DFT results

Lu2SnO2 (I4/mmm, no. 139) was studied in r²SCAN+rVV10, for the best-conducting or the mean polarisation, where its energy of the lowest-lying plasmon mode for the most conducting or the mean polarization equals 2.35 eV. Within GGA-PBEsol, HfGeO4 (hafnium germanate) (P2_1/c, no. 14) is found to have a mean clamped-ion dielectric constant of 4.743 and a polarization-averaged long-wavelength refractive index of 2.178.